Calculated properties

Crystal, Space group, System, Functional, Remark, Result, experiment
SnF4, C2/c, -, mBJ, -, conduction-band effective mass 0.76 m0, -
Ni2SrSi3, "Cmcm, no. 63", -, r2SCAN meta-GGA, -, electronic density of states at the Fermi level N(E_F) 0.20 per eV per atom, -
YO (yttrium monoxide), "Pmmn, no. 59", -, r2SCAN shifted to the HSE06 gap, -, computed absorption edge offset above E_g 0.43 eV; photon energy hν at the 10 per micron onset of direct absorption 1.15 eV; α_dir(589 nm) 38 per μm; ideal PCE at 0.5 μm absorber thickness (direct transitions only) 10.8 %, -
Gd3Al5O12, Ia-3d, -, r2SCAN meta-GGA, -, one-dimensional r.m.s. amplitude of vibration of gadolinium atoms at 0 K 0.030 Å; one-dimensional r.m.s. amplitude of vibration of aluminum atoms at 0 K 0.042 Å; one-dimensional r.m.s. amplitude of vibration of oxygen atoms at 0 K 0.051 Å, -
RuAg2O4, "Pnma, no. 62", ruthenium-99 Mössbauer spectra, r2SCAN meta-GGA, -, Ru isomer shift δ (vs. Ru metal) 0.27 mm/s; nuclear quadrupole coupling constant of ruthenium -1.18 mm/s; principal EFG component V_zz at the Ru site -15.2 ×10²¹ V/m²; ruthenium electric field gradient (EFG) asymmetry parameter 0.50, -
Zn2PtSc3, "P-3m1, no. 164", -, r2SCAN meta-GGA, -, maximum phonon energy 34 meV, -
hcp scandium, "P63/mmc, no. 194", (10-10) surface plane, r2SCAN+rVV10, -, workfunction 3.67 eV, "Sc (hcp, P63/mmc): work function = 3.5 eV"
CoBa2Br6, "P21/c, no. 14", -, r2SCAN+U+rVV10, -, hole eff. mass (17° from a) 13 m0; hole effective mass at 17° from the normal to the ab plane 17 m0; hole effective mass along the b axis 35 m0, -
SnIn2Ir3Y3, "Amm2, no. 38", -, r2SCAN meta-GGA, -, principal EFG component V_zz at the In site -3.29 ×10²¹ V/m²; indium electric field gradient (EFG) asymmetry parameter 0.75; absolute value of the nuclear quadrupole coupling constant of indium 61.4 MHz; maximum indium nuclear quadrupole resonance (NQR) frequency 9.76 MHz; principal EFG component V_zz at the Sn site 1.48 ×10²¹ V/m², -
GaPt4Si, "P4/mmm, no. 123", -, r2SCAN meta-GGA, -, silicon 3p occupation number per atom 2.7; occupied Si 3p band centre relative to E_F -5.64 eV, -
InPt6Fe, "P4/mmm, no. 123", -, r2SCAN meta-GGA, -, density of states at the Fermi energy including spin-orbit interaction 0.73 per eV per atom, -
CuLaS2, "Pnma, no. 62", -, r2SCAN meta-GGA, -, hole effective mass along the b axis 0.89 m0; c-axis hole effective mass 2.4 m0, -
"crystalline MoTiN2 on a-HfSiO4, with 2 interfacial O atoms per nm²", -, -, r2SCAN with HSE06 band edges, a learned potential made the glass; doubtful, φ_Bp 4.002 eV, -
W2B (ditungsten boride), "I4/mcm, no. 140", dilute solid solution of copper, r2SCAN meta-GGA, -, copper heat of solution 1.17 eV; solution energy of Cu referenced to its chemical potential at saturation 1.17 eV; relaxation volume of the Cu solute -3.0 Å³; change in heat of solution ΔH_sol on going from the elemental reference to saturation 0.00 eV, -
Zr5Ge3P, P63/mcm, -, r2SCAN meta-GGA, -, imaginary part of the interband dielectric function at 0.5 eV 36; imaginary part of the interband dielectric function at 0.75 eV 30; imaginary part of the interband dielectric function at 1 eV 31; imaginary part of the interband dielectric function at 1.25 eV 25; imaginary part of the interband dielectric function at 1.5 eV 22; imaginary part of the interband dielectric function at 2 eV 22, -
Pd4LaCaSi4, "P4/mmm, no. 123", -, r2SCAN meta-GGA, -, principal EFG component V_zz at the Ca site -0.74 ×10²¹ V/m²; calcium electric field gradient (EFG) asymmetry parameter 0.00; absolute value of the nuclear quadrupole coupling constant of calcium 0.730 MHz; maximum calcium nuclear quadrupole resonance (NQR) frequency 0.156 MHz; principal EFG component V_zz at the La site 0.91 ×10²¹ V/m²; lanthanum electric field gradient (EFG) asymmetry parameter 0.00, -
GaBa2GeTe5, "Cmc21, no. 36", -, r2SCAN+rVV10, -, average Bader volume of Ba 27.9 Å³; average Bader volume of Ga 18.1 Å³; average Bader volume of Ge 20.7 Å³; average Bader volume of Te 42.3 Å³, -
AuLa4Te2Se, "P2/m, no. 10", -, r2SCAN+rVV10, -, density of states at the Fermi energy including spin-orbit interaction 0.80 per eV per atom, -
Cs4GeCl6, "R-3c, no. 167", -, r2SCAN+rVV10, -, nearest-neighbour Ge–Cl distance 2.71 Å; nearest-neighbour Cs–Cl distance 3.37 Å, -
Ba2S3, "I41md, no. 109", -, r2SCAN+rVV10, -, average on-site force constant of Ba 75 N/m; average on-site force constant of S 99 N/m, -
Ag2ZnGeS4, Pmn21, at 300 K, r2SCAN meta-GGA, -, "κ_lat (a axis) 1.7 W/(m K); κ_L,b 0.90 W/(m K); LTC along the c-axis 1.1 W/(m K)", -
MnCu6Ga, P-6m2, -, r2SCAN meta-GGA, -, rigidity modulus 45.2 GPa; modulus of elasticity 123 GPa; Poisson ratio 0.36; calculated density 8.58 g/cc; bulk modulus 143 GPa; universal elastic anisotropy index 0.66, -
C2/c Ba2ZnO3(001) on F-43m AlP(110), -, -, r2SCAN+rVV10, -, separation work 1.73 J/m²; smallest cross-interface atomic separation 1.77 Å; interfacial dipole -2.25 eV, -
SnGa5In4, "P4/nmm, no. 129", -, r2SCAN meta-GGA, -, plasma energy 5.66 eV; RMS Fermi velocity 8.29 ×10⁵ m/s; figure of merit ρ_0λ 13.9 ×10⁻¹⁶ Ω m²; lowest free-carrier plasma energy 5.58 eV; ħω_p (max) 5.82 eV; ρλ along the most favorable axis 13.3 ×10⁻¹⁶ Ω m², -